DFT results

[r2SCAN+rVV10] melt-quenched amorphous S36Ge34Te30 (remark: a learned potential made the glass): vibrational contribution to the entropy at 300 K = 4.55 k_B per atom, zero-point energy (ZPE) = 32.1 meV per atom
[r2SCAN+rVV10] melt-quenched amorphous Se43Ge37In20 (remark: a learned potential made the glass): vibrational contribution to the entropy at 300 K = 4.98 k_B per atom, zero-point energy (ZPE) = 25.0 meV per atom
[r2SCAN+rVV10] melt-quenched amorphous SiO2-B2O3-Al2O3 (molar ratio 66.7:17.3:16) (remark: a learned potential made the glass): vibrational contribution to the entropy at 300 K = 1.66 k_B per atom, zero-point energy (ZPE) = 108 meV per atom
[DFT-r2SCAN] a-Fe73Si14Zr13 (remark: a learned potential made the glass): vibrational contribution to the entropy at 300 K = 3.51 k_B per atom, zero-point energy (ZPE) = 38.1 meV per atom
[r2SCAN+rVV10] melt-quenched amorphous In0.78Zn0.22O1.39 (remark: a learned potential made the glass): vibrational contribution to the entropy at 300 K = 2.74 k_B per atom, zero-point energy (ZPE) = 58.9 meV per atom
[r2SCAN+rVV10] amorphous In37Sn34Zn29 oxide (remark: a learned potential made the glass): vibrational contribution to the entropy at 300 K = 2.61 k_B per atom, zero-point energy (ZPE) = 62.7 meV per atom
[DFT-r2SCAN] amorphous Ta49Ti34B17 (remark: a learned potential made the glass): vibrational contribution to the entropy at 300 K = 3.78 k_B per atom, zero-point energy (ZPE) = 40.2 meV per atom
[r2SCAN+rVV10] melt-quenched amorphous S50Sb50 (remark: a learned potential made the glass): vibrational contribution to the entropy at 300 K = 4.71 k_B per atom, zero-point energy (ZPE) = 29.4 meV per atom
[r2SCAN+rVV10] melt-quenched amorphous Hf0.84Zr0.16O2 (remark: a learned potential made the glass): vibrational contribution to the entropy at 300 K = 2.42 k_B per atom, zero-point energy (ZPE) = 67.7 meV per atom
[DFT-r2SCAN] a-B25Fe50Ni25 (remark: a learned potential made the glass): vibrational contribution to the entropy at 300 K = 2.92 k_B per atom, zero-point energy (ZPE) = 51.5 meV per atom
[r2SCAN+rVV10] melt-quenched amorphous Hf0.4Y0.23Al0.21Zr0.16O1.6N0.12 (remark: a learned potential made the glass): vibrational contribution to the entropy at 300 K = 2.30 k_B per atom, zero-point energy (ZPE) = 70.1 meV per atom
[r2SCAN+rVV10] melt-quenched amorphous HfO2-TiO2-Sc2O3 (molar ratio 41.4:40.2:18.3) (remark: a learned potential made the glass): vibrational contribution to the entropy at 300 K = 2.21 k_B per atom, zero-point energy (ZPE) = 70.9 meV per atom